Computed values

10-µm-thick 2H-SiC drift layer doped to 1 × 10¹⁶ cm⁻³ / DFT (PBEsol) / energy relative to the constituent binaries 0.6 meV atom⁻¹
Ga2In2As3P at +0.1% strain / DFT (PBEsol) / energy relative to the constituent binaries 36.4 meV atom⁻¹
Ga2In2As2PSb at a strain of −2% / DFT (PBEsol) / energy relative to the constituent binaries 72.2 meV atom⁻¹